Simulation summary

r2SCAN run on Ca₃AgAu₂ (P4/mmm, tetragonal) finished: bulk elastic modulus = 50 GPa
r2SCAN run on YPd₅Ag₂ (I4/mmm, tetragonal) finished: bulk elastic modulus = 136 GPa
PBEsol run on Zr₂Ni₃Ga (P6₃/mmc, hexagonal) finished: bulk elastic modulus = 168 GPa
r2SCAN+rVV10 run on chromium tritelluride (P2₁/c, monoclinic) finished: bulk elastic modulus = 28 GPa
r2SCAN run on RbAlBiH (P3m1) finished: bulk elastic modulus = 25 GPa
r2SCAN+rVV10 run on C₅H₃NOS (P2₁/c, monoclinic) finished: bulk elastic modulus = 13 GPa
SevenNet-0 (machine-learned potential) run on InZnAsO (R-3m, rhombohedral) finished: bulk elastic modulus = 83 GPa
r2SCAN+rVV10 run on W₂TeSe₃ (P-6m2, hexagonal) finished: bulk elastic modulus = 49 GPa
r2SCAN run on Mn₂Pd₉Bi (P4/mmm, tetragonal) finished: bulk elastic modulus = 155 GPa
r2SCAN run on DyTa₇O₁₉ (P-6c2, hexagonal) finished: bulk elastic modulus = 203 GPa
r2SCAN run on Ca₃Pt₂ (R-3, rhombohedral) finished: bulk elastic modulus = 52 GPa
PBEsol run on LiCaSn (P63/mmc) finished: bulk elastic modulus = 36 GPa